crystal	space group	system	method	remark	result
CeRbGeS4	P2_1/m	-	r²SCAN+rVV10	-	electron density of states mass 28 m_e; effective density of conduction states at 300 K 3.7e+21 per cm³; distance to the next conduction band of its spin 0.01 eV; hole density of states mass 23 m_e; effective density of valence states at 300 K 2.8e+21 per cm³; distance to the next valence band of its spin 0.02 eV
LaCuGe	I41md	-	r2SCAN	-	electrons per atom (filled shells, Ge 4s) 1.4; band centre from the Fermi level (filled shells, Ge 4s) -8.44 eV; electrons per atom (filled shells, Ge 4p) 3.3; band centre from the Fermi level (filled shells, Ge 4p) -2.14 eV
InRuBaP	P4/nmm	-	r²SCAN+rVV10	-	electrons per atom (filled shells, In 5p) 2.2; band centre from the Fermi level (filled shells, In 5p) -2.57 eV; electrons per atom (filled shells, P 3p) 3.8; band centre from the Fermi level (filled shells, P 3p) -4.34 eV
Ag2Al2Se3S	C2	-	r2SCAN	-	elastic constant (C44) 25.0 GPa; elastic constant (C55) 14.4 GPa; elastic constant (C66) 26.5 GPa; elastic constant (C15) -8.8 GPa; elastic constant (C25) -0.2 GPa; elastic constant (C35) -0.4 GPa
Fe3Cr2Ge2	R3m	-	r2SCAN	-	reflectance (450 nm) 52 %; reflectance (550 nm) 54 %; reflectance (633 nm) 56 %; reflectance (650 nm) 55 %
MoMgN2	P6_3/mmc	N-on-Mo antisite defect	r²SCAN with HSE06 band edges	-	transition level above valence band (0/-1) 0.06 eV; transition level below conduction band (0/-1) 1.18 eV; transition level above valence band (-1/-2) 0.95 eV; transition level below conduction band (-1/-2) 0.30 eV
LaTiAsO2	Cmcm	at 600 K	r2SCAN	-	cubic forces at classical thermal displacements percent of harmonic 23; four phonon percent of heat carrying phonons scattering 16; tunnelling percent of conductivity 8
La3AgZn2	P4/mmm	-	r2SCAN	-	width of hyperbolic range 0.00 eV; mean interband ε2 from 800 to 2500 nm 38
InYSeS	P-6m2	-	r²SCAN + spin-orbit coupling	The undoped crystal's own electrons and holes change the coefficient by 10 μV/K or more up to 10¹⁸ per cm³ at 900 K, and the second set's often at heavier doping and lower temperature too. Those values hang on the gap, and on giving electrons and holes the same relaxation time. r2SCAN usually makes a gap too narrow. HSE06 gives these bands a gap of 1.16 eV	undoped conductivity over relaxation time (a, 600 K) 0.00042 ×10¹⁸ per Ω m s; undoped conductivity over relaxation time (a, 900 K) 0.017 ×10¹⁸ per Ω m s; undoped conductivity over relaxation time (c, 600 K) 0.00081 ×10¹⁸ per Ω m s; undoped conductivity over relaxation time (c, 900 K) 0.030 ×10¹⁸ per Ω m s
Li2Ti2CoIrSi2	P-4m2	-	HSE06	-	computed least direct gap 2.00 eV; computed band gap with spin-orbit coupling 1.72 eV; computed least direct gap with spin-orbit coupling 1.96 eV
MoTa3Ti	Cm	-	r2SCAN	-	quadrupole coupling size (Mo) 0.979 MHz; highest NQR line (Mo) 0.260 MHz
Sc4Pd2AuGa	R-3m	-	r2SCAN	-	bulk modulus 110 GPa